Calculated properties

With PBEsol, we obtain for Sc3VN4 in P2/c a net magnetisation of 0.00 μB per formula unit.